vdW-DF-cx gives filled skutterudite CeOs4P12 a volume of the unit cell (Z = 2) of 526.3 Å³ and a volume per atom of 15.48 Å³.

DFT-PBE gives B2F2O3Sr (space group P2_1) a cell volume V of 165.1 Å³, a number of formula units Z of 2 and a volume per atom of 10.32 Å³.

DFT-PBEsol predicts that cesium sulfide (space group P6_3/mmc) has a cell volume V of 216.0 Å³ and a number of formula units Z of 2.

PET-OMAD-S (machine-learned potential) predicts that GaAlNP (space group Pmm2) has a unit cell volume of 60.28 Å³ and a number of formula units Z of 1.